First-principles data

Formula, Functional, Bulk modulus [GPa]
T′-PdLa2O4, DFT (r2SCAN), 134